tetragonal MoNi2Pt9 (space group P4/mmm)
functional: r2SCAN
energy above hull: 30 meV/atom
cohesive energy: 5.66 eV/atom
states at Fermi level: 0.95 per eV per atom
unenhanced Sommerfeld coefficient: 26.8 mJ/(mol K²)
density: 18.56 g/cm³
formation energy with spin-orbit coupling: -0.142 eV/atom

BaCo10As6 (space group Pnma)
functional: r2SCAN
energy above hull: 60 meV/atom
cohesive energy: 4.14 eV/atom
states at Fermi level: 0.46 per eV per atom
unenhanced Sommerfeld coefficient: 18.2 mJ/(mol K²)
density: 7.83 g/cm³